| formula | space group | theory | lowest optical-branch frequency at the BZ center (negative for an imaginary mode) [cm⁻¹] |
|---|---|---|---|
| Ti2Bi5Se12 | C2/m | DFT (PBEsol) | 21.33 |
| tetragonal SrMgGaGe₂ | I4̄m2 | r2SCAN meta-GGA | 85.92 |